Simulation summary

Q: What does DFT (r2SCAN) give for trigonal MgRu2O6 (magnesium ruthenium oxide) in No. 162 (remark: without LO-TO splitting)?
A: The maximum zone-center phonon frequency (no LO-TO splitting) is 644 cm^-1.

Q: What does DFT (r2SCAN) give for monoclinic Ba2Nb2O7 (barium niobium oxide) in No. 12 (remark: without LO-TO splitting)?
A: The maximum zone-center phonon frequency (no LO-TO splitting) is 890 cm^-1.